{"formula": "CoAl(110) bonded to CoSi(001)", "xc": "r²SCAN+rVV10", "work of separation [J/m²]": 3.49, "work of adhesion (at most twice the metal's surface energy) [J/m²]": 3.49, "contact angle [degrees]": 72, "spacing [Å]": 1.91}
{"formula": "W(110) bonded to TaB(111)", "xc": "r²SCAN+rVV10", "work of separation [J/m²]": 5.49, "work of adhesion (at most twice the metal's surface energy) [J/m²]": 5.49, "contact angle [degrees]": 66, "spacing [Å]": 1.88}
{"formula": "Fm-3m NbN(100) on Fm-3m ThN(111)", "xc": "r²SCAN+rVV10", "work of separation [J/m²]": 2.67, "shortest distance across [Å]": 2.47, "contact potential [eV]": -0.600}
{"formula": "Bi(0001) (R-3m)/Co2FeAl(110) (Fm-3m) interface, lattice match 2", "xc": "r²SCAN+rVV10", "work of separation [J/m²]": 1.42, "shortest distance across [Å]": 2.53, "contact potential [eV]": -0.728}
{"formula": "Rh(111) on MoN(0001) (δ-MoN structure)", "xc": "r²SCAN+rVV10", "work of separation [J/m²]": 3.61, "work of adhesion (at most twice the metal's surface energy) [J/m²]": 3.61, "contact angle [degrees]": 69, "spacing [Å]": 1.42}
{"formula": "WSi2(001) (I4/mmm)/ZrN(100) (Fm-3m) interface, lattice match 2", "xc": "r²SCAN+rVV10", "work of separation [J/m²]": 2.22, "shortest distance across [Å]": 2.63, "contact potential [eV]": 2.46}
{"formula": "Im-3 IrAs3(110) on Pm-3m BaSnO3(110), fit 2", "xc": "r²SCAN+rVV10", "work of separation [J/m²]": 1.74, "shortest distance across [Å]": 1.80, "interface dipole [eV]": -0.169}
{"formula": "Im-3 IrP3(100) on P4/nmm SrTiN2(001)", "xc": "r²SCAN+rVV10", "work of separation [J/m²]": 1.29, "shortest distance across [Å]": 1.69, "interface dipole [eV]": 2.85}
{"formula": "Pm-3m SrMg(110) on Fd-3m LuRh2(110)", "xc": "r²SCAN+rVV10", "work of separation [J/m²]": 2.64, "shortest distance across [Å]": 2.59, "contact potential [eV]": -1.45}
{"formula": "MnAl(201) (P4/mmm)/Li3N(10-10) (P6/mmm) interface", "xc": "r²SCAN+rVV10", "remark": "this method failed a lab check: work of separation", "work of separation [J/m²]": 1.47}
{"formula": "Fm-3m Pt(100) on P42/mnm V8N(100)", "xc": "r²SCAN+rVV10", "work of separation [J/m²]": 6.49, "shortest distance across [Å]": 2.37, "contact potential [eV]": 0.98}
{"formula": "InGaAs2(100) (P-4m2) [zincblende (110)]/MgTiO3(10-14) (R-3) interface", "xc": "r²SCAN+rVV10", "work of separation [J/m²]": 0.618, "shortest distance across [Å]": 2.18, "interface dipole [eV]": 0.288}
{"formula": "PrPt2(100) (Fd-3m)/TiN(100) (Fm-3m) interface", "xc": "r²SCAN+rVV10", "work of separation [J/m²]": 1.71, "shortest distance across [Å]": 2.16, "contact potential [eV]": 1.45}
{"formula": "LaInO3(110) (Pnma)/AgCoO2(0001) (P63/mmc) interface", "xc": "r²SCAN+rVV10", "work of separation [J/m²]": 1.71, "shortest distance across [Å]": 2.11, "interface dipole [eV]": -1.18}
{"formula": "R-3m RbErS2(10-11) on P63/mmc MoTe2(0001), fit 2", "xc": "r²SCAN+rVV10", "work of separation [J/m²]": 0.214, "shortest distance across [Å]": 3.45, "interface dipole [eV]": -0.872}
{"formula": "Fm-3m PrH2(111) on I4/mmm Sr2ZnN2(110)", "xc": "r²SCAN+rVV10", "remark": "this method failed a lab check: work of separation", "work of separation [J/m²]": 0.905}